First-principles data

Crystal & Space group & Theory & Volume of the unit cell [Å³] & Number of formula units Z \\
\hline
K2LiAg3V2O8 & P-4 & PBEsol & 228.8 & 1 \\